Computed values

r2SCAN predicts that BaGa2H2 [No. 164] has a bulk elastic modulus of 46 GPa.
PBEsol gives LaCdPO [R-3m] a bulk elastic modulus of 89 GPa.